With r2SCAN+rVV10, we obtain for gadolinium-155 Mössbauer spectra of GdRb2Cl5 (Pnma, #62) a Gd isomer shift relative to the SmPd3 source of 0.58 mm/s, a Gd quadrupole interaction eQV_zz of -3.84 mm/s, a principal EFG component Vzz at the Gd site of -8.73 ×10²¹ V/m² and an EFG asymmetry parameter η at the Gd site of 0.03.